First-principles data

- In2Ta3S6 in R32: r2SCAN real part of the dielectric function at 633 nm 7.5, imaginary relative permittivity (2nk) at 633 nm 9.1
- Cu2SnTe3 in Imm2: r2SCAN+rVV10 heat of formation -0.1 eV/atom [experiment: Cu2SnTe3 (phase not stated): formation enthalpy = -118.7 kJ/mol (298 K, EMF)]
- GdPtP in P-6m2: r2SCAN heat of formation -1.5 eV/atom
- Ca<sub>5</sub>Ir in Pnma: r2SCAN incompressibility 25 GPa
- BaCa2Sn in Cmcm, (001) surface, 4.5 Å film: HSE03+SOC calculated energy gap 0.0 eV
- K3Ca2VF9 in P-3m1: r2SCAN+U mean Bader effective charge Q<sub>B</sub> of K 0.91 e, mean Bader effective charge Q<sub>B</sub> of Ca 1.65 e, mean Bader effective charge Q<sub>B</sub> of V 1.61 e, mean Bader effective charge Q<sub>B</sub> of F -0.85 e
- I41/amd TiO2(101) on Fdd2 Au2O3(010): r2SCAN+rVV10 with HSE06 band edges band offset VBM(TiO<sub>2</sub>) − VBM(Au<sub>2</sub>O<sub>3</sub>) -0.898 eV, band offset CBM(TiO<sub>2</sub>) − CBM(Au<sub>2</sub>O<sub>3</sub>) 0.194 eV
- monoclinic HfO2 in P21/c, Ta on Hf's site: r2SCAN with HSE06 band edges ε(+/0) − E<sub>v</sub> 4.46 eV, E<sub>c</sub> − ε(+/0) 1.23 eV, ε(0/−) − E<sub>v</sub> 4.95 eV, ε(−/2−) − E<sub>v</sub> 5.65 eV
- Ba<sub>2</sub>GaUO<sub>6</sub> in Fm-3m: r2SCAN+U shifted to the HSE06 gap direct optical absorption onset E<sub>onset</sub> at 10 μm⁻¹ 5.51 eV, direct absorption coefficient at 589 nm 0.00 per μm, photovoltaic efficiency limit of a 0.5 μm film from direct optical transitions 0.0 %
- FeAu2In in Pmmm, +3% uniaxial strain along [100]: HSE06 N(E) within ~0.4 eV of E<sub>F</sub> 0.307 states/eV per atom, maximum local spin moment 3.393 Bohr magnetons, energy relative to the unstrained structure 1.377 meV per atom, uniaxial stress (tension positive) 0.711 GPa
- Ba<sub>2</sub>Cu<sub>3</sub>MgF<sub>14</sub> in P-1: r2SCAN energy above the convex hull 26 meV per atom, cohesion energy 4.31 eV/atom, ρ<sub>calc</sub> 4.96 g/cm³
- orthorhombic bismuth(III) selenide in Pnma, interstitial Bi (Bi<sub>i</sub>): DD-RSH-CAM ε(3+/+) − E<sub>v</sub> 1.00 eV, E<sub>c</sub> − ε(3+/+) 0.46 eV